First-principles data

At the r²SCAN level, the (103) surface plane of ZrNb₃Fe₈ in I4̄2d, tetragonal shows a surface formation energy of 2.7 J m-2.

At the HSE06+BSE level, C₁₂H₁₄Cl₂P₂O₈ in P1̄, triclinic shows a lowest direct exciton binding energy of 1.214 eV, a lowest bright exciton energy of 3.358 eV and a refractive index n at 589 nm with electron-hole interaction of 1.900.